DFT results

| formula | space group | case | theory | magnetic moment [μB per atom] |
|---|---|---|---|---|
| Ta<sub>2</sub>MnFe<sub>3</sub> | P6<sub>3</sub>/mmc | - | r²SCAN | 0.34 |
| BaVCl<sub>6</sub> | R-3 | spin spiral, turn angle 120° | LDA | 0.00 |
| HgCdSeS | R3m | - | r2SCAN+rVV10 | 0.00 |
| Ag<sub>2</sub>FeTeO<sub>6</sub> | P2<sub>1</sub>/c | - | r2SCAN+U | 0.10 |
| Sc3FeGa3 | C2/m | - | r²SCAN | 0.00 |
| LiMnP<sub>2</sub>O<sub>7</sub> | C2 | - | r2SCAN+U | 0.00 |
| Ti<sub>2</sub>FeRhSb<sub>2</sub> | R3m | - | r²SCAN | 0.00 |
| C32H22CuN8O4S4 | P1 | at 2 GPa | rVV10+SOC | 0.01 |
| Eu<sub>3</sub>Sb<sub>4</sub>S<sub>9</sub> | Pnma | - | PBE0 | 1.31 |
| Co<sub>7</sub>Al | Fm-3m | +0.8% equibiaxial strain in (001) | v2-sregTM | 1.35 |
| V<sub>3</sub>Pd<sub>7</sub> | C2/m | opposite spins on successive (010) layers | PBEsol | 0.00 |
| GdCu<sub>4</sub>In | F-43m | - | r²SCAN | 0.00 |